DFT results

compound; space group; method; result
Ca2Ag2Al intermetallic; C2/m; r2SCAN meta-GGA; electronic density of states at the Fermi level N(EF) 0.62 per eV per atom
Ti5TaCo4; P4/mmm; r2SCAN meta-GGA; "Bader volume averaged over Ti sites 10.3 Å^3; Bader volume averaged over Ta sites 22.7 Å^3; Bader volume averaged over Co sites 17.0 Å^3"